{"compound": "Ca2LaAu3", "space_group": "Cmmm", "method": "r2SCAN meta-GGA", "net spin moment [μB/atom]": 0.00}
{"compound": "Y₄BeI₅", "space_group": "C2/m", "method": "r2SCAN meta-GGA", "mean surface energy of the equilibrium morphology [J m-2]": 0.17, "area fraction of the dominant facet family in the Wulff shape [%]": 55, "particle flatness (Wulff model)": 1.568, "degree of elongation of the equilibrium particle shape": 3.12, "Wulff shape sphericity Ψ": 0.67, "E_f of a 5 nm nanoparticle [eV atom⁻¹]": -1.088}
{"compound": "barium iridium trioxide", "space_group": "Cmcm", "method": "r2SCAN meta-GGA", "modulus of the Ir atomic spin moment with SO coupling [Bohr magnetons]": 0.00, "modulus of the O atomic spin moment with SO coupling [Bohr magnetons]": 0.00}
{"compound": "orthorhombic YAlO₃(001) on orthorhombic GeSe(001)", "method": "r²SCAN+rVV10", "ideal work of separation (W_sep) [J m-2]": 0.69, "minimum distance across the interface d_min [angstrom]": 1.89, "interface dipole Δ [eV]": -0.17}
{"compound": "In₂GaAs₂Sb", "space_group": "P3m1", "method": "HSE06 hybrid DFT", "computed band gap E_g [eV]": 0.00}
{"compound": "HfTaNi", "space_group": "P4/mbm", "system": "(001) surface, treated as non-magnetic", "method": "r2SCAN meta-GGA", "specific surface energy [J m-2]": 2.49}
{"compound": "FeCoSi₂", "space_group": "C2/m", "method": "PET-OMat-S (machine-learned potential)", "highest Gamma-point phonon wavenumber of the calculated cell [cm^-1]": 365.1}
{"compound": "Sr₃Ni₂Al₇", "space_group": "R-3m", "method": "r2SCAN meta-GGA", "(ρλ)_max (worst transport axis) [×10⁻¹⁶ Ω m²]": 16.4}
{"compound": "ordered In₀.₅Ga₀.₅As", "space_group": "Pna2₁", "method": "r2SCAN meta-GGA", "bulk modulus K [GPa]": 64}
{"compound": "NbOIBr₂", "space_group": "C2", "method": "r²SCAN+D3(BJ)", "lowest optical-branch frequency at the BZ center (negative for an imaginary mode) [cm^-1]": 34.48}
{"compound": "Cs2LiAl3F12", "space_group": "R-3m", "method": "r²SCAN+SOC", "hole-band spin splitting [meV]": 0.00, "α (VB spin splitting) [eV Å]": 0.00, "conduction-band spin splitting [meV]": 0.00, "spin-splitting coefficient α for conduction electrons [eV Å]": 0.00}
{"compound": "ML MoS₂ on a Mg(0001) electrode", "method": "r²SCAN+rVV10 with HSE06 band edges", "remark": "this method failed a lab check: a barrier's change between two contacts, against spectra", "n-SBH [eV]": 0.401, "p-SBH [eV]": 1.676}